Calculated properties

Crystal, Symmetry, Method, States at the Fermi level [per eV per atom]
Rh3AlSr8O16, I-42m, DFT-r2SCAN, 0.38